DFT results

r2SCAN+rVV10 predicts that Lu6MoSb2 [P-62m] (remark: metallic, and in good metals electrons carry most of the heat) has a B/G of 1.64, a longitudinal elastic wave velocity (vl) of 3.60 km s⁻¹, a transverse sound velocity of 2.09 km s⁻¹, a mean sound speed of 2.32 km s⁻¹, a θD of 235 K and a minimum lattice contribution to the thermal conductivity of 0.50 W/(m K).